Calculated properties

As measured, Pd3Si (Pnma) has a formation enthalpy of -253 kJ/mol, or -0.655 eV/atom (298 K).
Q: What does r²SCAN give for the palladium silicide Pd₃Si (space group I4/mcm)?
A: The formation enthalpy is -0.53 eV atom⁻¹.

Task: estimate the HSE06 result for the hafnium iron palladium phosphide Hf₂FePdP₂ (space group P4̄m2).
Answer: calculated band gap 1.17 eV

Task: estimate the r²SCAN result for B2 AuCd.
Answer: DOS(EF) 0.24 per eV per atom

Task: estimate the PBEsol+DMFT result for the manganese gallium silicide MnGaSi (space group I4/mmm) ((001) plane strained biaxially by +2%).
Answer: maximum long-time d-shell magnetic moment in the paramagnetic phase 0.288 μB, instantaneous d-shell moment (maximum over sites) 1.833 μB and QP mass enhancement 1.304